Calculated properties

HSE06+D3 predicts that triclinic C₆H₆In₂F₂O₄ (#2) has a volume of the unit cell of 225.7 Å³ and a number of atoms in the cell of 20.
PET-OMat-S (machine-learned potential) predicts that orthorhombic CdFe₃ (#65) (remark: doubtful: the cells may differ in a second way, such as a distortion that only some of them made, so their differences needn't come from the stated change) has a unit cell volume (8 atoms) of 111.9 Å³.
PET-OMat-S (machine-learned potential) gives orthorhombic Ga₅InAsSb₅ (#25) a cell volume of 359.6 Å³, a number of atoms in the cell of 12 and a volume per atom of 29.97 Å³.
DFT (PBEsol) gives trigonal TiO₂ (#152) a conventional cell volume (9 atoms) of 176.1 Å³.